Calculated properties

crystal  symmetry  system  theory  result
Bi2MnTe4  -  2D slab, two stacked monolayers, same orientation, tellurium above deeper-lying tellurium  PBE+D3(BJ)  max. atomic spin moment ms 4.061 μ_B; interlayer binding energy Eb of the two sheets 0.445 J m⁻²
Cs4CaCdO4  P21212  -  DFT-r2SCAN  mass density 5.10 g/cm3; energy of cohesion 3.28 eV/atom